DFT results

* orthorhombic Ir3Co5 in #42: SevenNet-0 (machine-learned potential) unit-cell volume 391.5 Å³, number of formula units Z 4
* cubic GaCl in #225: r2SCAN+U+rVV10 unit-cell volume (8 atoms) 213.6 Å³
* orthorhombic Ca4InGa5Si2 in #44: HSE12s unit-cell volume 566.2 Å³, number of formula units Z 2
* monoclinic Sc2Si2O7 in #14: r²SCAN unit-cell volume 250.4 Å³, number of formula units Z 2
* tetragonal PbSnO3 in #99: rev-vdW-DF2 unit-cell volume (5 atoms) 69.93 Å³, volume per atom 13.99 Å³
* tetragonal WAl8 in #139: MACE-MPA-0 (machine-learned potential) unit-cell volume (Z = 2) 284.1 Å³
* CdZn5Se4Te2 in P31m: SevenNet-l3i5 (machine-learned potential) unit-cell volume 319.4 Å³, number of formula units Z 1
* monoclinic ScRuMoO6 in #7: r²SCAN unit-cell volume 201.1 Å³, number of formula units Z 2
* tetragonal TiNbS4 in #88: GGA-PBEsol unit-cell volume 438.3 Å³, number of atoms in the cell 24
* rhombohedral Bi2FeAlO6 in #146: PET-OMat-S (machine-learned potential) (remark: not the ground state) unit-cell volume (hexagonal axes, Z = 3) 364.1 Å³
* monoclinic Hf3PtSe6Te2 in #10: rVV10 unit-cell volume (12 atoms) 319.6 Å³
* trigonal SrEu2Bi2 in #164: r²SCAN unit-cell volume (5 atoms) 193.4 Å³